[r²SCAN] Al5Ga in Cmmm: unit cell volume = 192.2 Å³, number of formula units Z = 2
[GGA-PBEsol] Ag4In3Sb in Cmmm: unit cell volume = 353.5 Å³, number of formula units Z = 2
[HSE] tetragonal K2Mg2AsBi in P4mm, no. 99: unit cell volume = 181.5 Å³, number of atoms in the cell = 6, volume per atom = 30.24 Å³
[r²SCAN] orthorhombic W4MnB4 in Immm, no. 71: unit cell volume (18 atoms) = 191.0 Å³
[TM] hexagonal ZnMoN2 in P63/mmc, no. 194: unit cell volume = 78.36 Å³, number of formula units Z = 2, volume per atom = 9.794 Å³
[r²SCAN+rVV10] rock-salt TlI: unit cell volume (8 atoms) = 336.2 Å³, volume per atom = 42.02 Å³
[WC] KLaTe2 in R3m: unit cell volume (hexagonal axes) = 460.5 Å³, number of atoms in the cell = 12
[r²SCAN-L] CoSi in Pnma: unit cell volume = 91.90 Å³, number of atoms in the cell = 8
[PET-OMat-S (machine-learned potential)] cubic PdMg3 in Pm-3m, no. 221: unit cell volume (Z = 1) = 74.51 Å³
[PET-MAD-S 1.6+D3(BJ) (machine-learned potential)] monoclinic Bi2SbAsSeTe5 in Pm, no. 6: unit cell volume (10 atoms) = 318.2 Å³
[DFT-LDA] tetragonal Ag2Cu2TiS4 in I-42m, no. 121: unit cell volume (18 atoms) = 331.5 Å³
[GGA-PBEsol] tetragonal AgYPo2 in P4/mmm, no. 123: unit cell volume = 118.2 Å³, number of atoms in the cell = 4, volume per atom = 29.55 Å³
[rigid-ion Morse (force field)] orthorhombic Li2SiO3 in Cmc21, no. 36: unit cell volume = 240.3 Å³, number of formula units Z = 4
[SevenNet-l3i5 (machine-learned potential)] monoclinic MgHg3Se4 in Pc, no. 7: unit cell volume = 480.4 Å³, number of formula units Z = 2
[r²SCAN] orthorhombic Ag4Au4In3 in Immm, no. 71: unit cell volume = 414.9 Å³, number of formula units Z = 2
[r²SCAN] CsCl-type YAu: unit cell volume = 46.06 Å³, number of formula units Z = 1, volume per atom = 23.03 Å³
[DFT-LDA] rock-salt TiN in Fm-3m: unit cell volume = 72.74 Å³, number of formula units Z = 4, volume per atom = 9.093 Å³
[r²SCAN] NaHgAuO2 in Cc: unit cell volume = 337.6 Å³, number of atoms in the cell = 20
[PET-OMat-S (machine-learned potential)] trigonal CsRbZn2Sb2 in P-3m1, no. 164: unit cell volume (6 atoms) = 217.6 Å³
[GFN1-xTB (tight binding)] WTiS2Se2 in P-6m2 (remark: doubtful: it relaxed to a cell whose proportions differ from the given one's by over 8%): unit cell volume (Z = 1) = 106.2 Å³, volume per atom = 17.70 Å³
[SCAN+rVV10] tetragonal CsNbO3 in P4mm, no. 99: unit cell volume = 88.45 Å³, number of formula units Z = 1
[r²SCAN] Au3Cu2 in R-3m: unit cell volume (hexagonal axes) = 231.3 Å³, number of atoms in the cell = 15
[PET-OMAD-S (machine-learned potential)] orthorhombic W2O3Se3 in Cmmm, no. 65: unit cell volume = 323.7 Å³, number of atoms in the cell = 16
[r²SCAN+U] rhombohedral La2ZnNiO6 in R-3, no. 148: unit cell volume (hexagonal axes, Z = 3) = 345.3 Å³, volume per atom = 11.51 Å³
[PBE+U] orthorhombic Rb4NaFeO4 in Pmmn, no. 59: unit cell volume = 457.4 Å³, number of formula units Z = 2, volume per atom = 22.87 Å³
[vdW-DF2] chalcopyrite AgGaSe2 in I-42d: unit cell volume = 460.4 Å³, number of formula units Z = 4, volume per atom = 28.78 Å³
[HSE] tetragonal ScGeS in P4/nmm, no. 129: unit cell volume (Z = 2) = 108.5 Å³
[SevenNet-0 (machine-learned potential)] orthorhombic ordered W0.25Mo0.75 in Cmmm, no. 65: unit cell volume (8 atoms) = 128.1 Å³, volume per atom = 16.02 Å³
[r²SCAN] tetragonal LaAgIn5 in P4/mmm, no. 123: unit cell volume (7 atoms) = 181.0 Å³
[r²SCAN+U] monoclinic ZnCo(SeO3)2 in C2, no. 5: unit cell volume = 661.2 Å³, number of atoms in the cell = 40
[r²SCAN] hcp Y: unit cell volume (2 atoms) = 67.07 Å³
[PBEsol+D3(BJ)] tetragonal SrCdSb2 in P4/nmm, no. 129: unit cell volume (Z = 2) = 212.3 Å³